First-principles data

Mo2Si [I4/mcm], (332) surface
functional: r²SCAN
work function: 4.38 eV

(110) Ca3AlO surface [Pm-3m, cubic]
functional: r²SCAN
work function: 2.45 eV

(001) LaRu2P2 surface [I4/mmm, tetragonal], top layer P, then 2 Ru
functional: r²SCAN
work function: 5.01 eV

Ca4YIn5 [P4/mmm], (100) surface, ending in 5 In over Ca4Y
functional: r²SCAN
work function: 4.04 eV